Calculated properties

HISS run on AuZn4 (No. 139) (remark: doubtful: this method may have relaxed the cell to another structure than the given one) finished: cell volume = 153.1 Å³, number of formula units Z = 2
DFT-r2SCAN run on bcc Na finished: cell volume = 75.38 Å³, number of atoms in the cell = 2